First-principles data

| Crystal | Space group | Method | Remark | Result |
|---|---|---|---|---|
| AuNi | C2/m | GGA-PBEsol | - | cell volume (8 atoms) 109.4 Å³ |
| B1 tantalum carbide | - | GGA-PBE | - | cell volume 88.72 Å³; number of atoms in the cell 8; volume per atom 11.09 Å³ |
| Ni2Ge | P63/mmc | PET-OMAD-S (machine-learned potential) | - | unit cell volume 68.47 Å³; number of formula units Z 2; volume per atom 11.41 Å³ |
| HgPb3Se5Sn | R3m | PET-OMat-S (machine-learned potential) | - | unit-cell volume (hexagonal axes) 853.4 Å³; number of formula units Z 3 |
| GeCuPF | P4/mmm | GGA-PBE | - | unit cell volume 61.28 Å³; number of formula units Z 1 |
| Br3La2O | C2/m | r²SCAN+rVV10 | - | cell volume (24 atoms) 673.7 Å³ |
| Ge2Mn3Ru3 | Amm2 | r²SCAN+rVV10 | doubtful | volume of the conventional unit cell 221.0 Å³; number of formula units Z 2 |
| VWCr2 | P-3m1 | r²SCAN | - | unit cell volume (48 atoms) 667.2 Å³ |
| Pb7Se6Te | C2/m | GGA-PBEsol | - | conventional cell volume 814.3 Å³; number of atoms in the cell 28; volume per atom 29.08 Å³ |
| α-magnesium sesquicarbide | - | r²SCAN | - | unit cell volume (10 atoms) 125.3 Å³; volume per atom 12.53 Å³ |
| Hf3Ir2Sc | Pmc2_1 | r²SCAN | - | unit cell volume (12 atoms) 239.4 Å³; volume per atom 19.95 Å³ |
| AlC3Ta4 MAX phase | - | r²SCAN | - | conventional cell volume (Z = 2) 204.5 Å³ |
| MgAl2SnAs4 | I-42m | r²SCAN+D3(BJ) | - | cell volume 395.2 Å³; number of formula units Z 2 |
| B6ErHoTa | P-6m2 | r²SCAN+rVV10 | - | conventional cell volume 95.40 Å³; number of atoms in the cell 9; volume per atom 10.60 Å³ |
| Mo2NbTi | Cmmm | PET-OMAD-S (machine-learned potential) | - | unit-cell volume (8 atoms) 126.7 Å³ |
| diamond-cubic germanium | - | LDA | - | volume of the unit cell 178.7 Å³; number of atoms in the cell 8; volume per atom 22.33 Å³ |
| SeS2 | C2 | PBE+D3(BJ) | doubtful | volume of the unit cell 139.5 Å³; number of formula units Z 2 |
| F6MnSn | R-3 | r²SCAN+rVV10 | - | cell volume (hexagonal axes, 24 atoms) 324.5 Å³ |
| AlAs4GaIn2 | R3m | r²SCAN+rVV10 | - | unit cell volume (hexagonal axes) 607.4 Å³; number of formula units Z 3 |
| CsAgCl2 | P4/nmm | LDA | - | cell volume 223.7 Å³; number of atoms in the cell 8; volume per atom 27.96 Å³ |
| PbSSeSn | R3m | PET-OMat-S (machine-learned potential) | - | unit cell volume (hexagonal axes) 330.0 Å³; number of formula units Z 3 |
| Ba5Hf5KNbO18 | Pmmm | r²SCAN | - | unit cell volume (Z = 1) 429.9 Å³ |
| AlGa3N4 | P-43m | PET-OMat-S (machine-learned potential) | - | unit-cell volume 91.75 Å³; number of formula units Z 1 |
| Br6Cs2TiV | P-3m1 | r²SCAN+U | - | unit cell volume 333.1 Å³; number of formula units Z 1; volume per atom 33.31 Å³ |